{"formula": "hexagonal AgCrS2", "sg": "P63mc, #186", "xc": "r2SCAN", "maximum altermagnetic spin splitting [eV]": 0.17, "altermagnetic (AM) stabilisation energy ΔE = min(E_non-AM) − min(E_AM) [meV per magnetic atom]": 1.9}